Calculated properties

Zn4Cd6SeSTe8 (No. 1), (001) in-plane biaxial strain of -0.5%
functional: DFT-HSE06
theoretical minimum direct band gap: 1.644 eV